Calculations on Bi$_2$S$_3$ (R$\bar{3}$m, rhombohedral) with PET-OMAD-S+D3(BJ) (machine-learned potential) yield a volume of the conventional unit cell (hexagonal axes) of 361.3 Å³ and a number of formula units Z of 3.
With GGA-PBE, we obtain for In2AlP2As (P3m1) a volume of the conventional unit cell of 152.5 Å³ and a number of formula units Z of 1.
With r²SCAN, we obtain for LaPd4Au7Hg (Imm2) a volume of the conventional unit cell of 484.6 Å³, a number of atoms in the cell of 26 and a volume per atom of 18.64 Å³.
With MACE-MPA-0 (machine-learned potential), we obtain for hexagonal MnTe a volume of the conventional unit cell (4 atoms) of 95.70 Å³ and a volume per atom of 23.93 Å³.
Calculations on Ba2TlPCl2 (P-6m2) with r²SCAN yield a volume of the conventional unit cell (6 atoms) of 209.1 Å³ and a volume per atom of 34.85 Å³.
With PBE+D3(BJ), we obtain for Na$_3$O$_4$Sb (I$\bar{4}$3m, cubic) a volume of the conventional unit cell (16 atoms) of 216.7 Å³.
Calculations on BaCoGe (C2/m) with r²SCAN yield a volume of the conventional unit cell of 311.3 Å³, a number of atoms in the cell of 12 and a volume per atom of 25.94 Å³.
Calculations on SeSi$_2$ (Cmcm, orthorhombic) with r2SCAN+rVV10 yield a volume of the conventional unit cell (12 atoms) of 274.1 Å³.